Simulation summary

crystal & space group & method & result \\
\hline
thortveitite-type Cd$_{2}$V$_{2}$O$_{7}$ & - & DFT (r2SCAN) & magnetic moment per formula unit 0.00 μB \\
hexagonal Sb$_{2}$Te & P-3m1 & vdW-DF3-opt2 & magnetic moment 0.00 μB per formula unit \\
TlW$_{2}$SbO$_{8}$ & P-1 & DFT (r2SCAN) & net magnetic moment 0.00 μB per formula unit \\
RbBeSb & P6$_{3}$/mmc & DFT (r2SCAN) & total magnetic moment 0.00 μB/formula unit \\